First-principles data

Q: What does MACE-MPA-0 (machine-learned potential) give for B4Nb2ScV in Amm2, #38?
A: The unit cell volume (Z = 2) is 177.2 Å³ and the volume per atom is 11.08 Å³.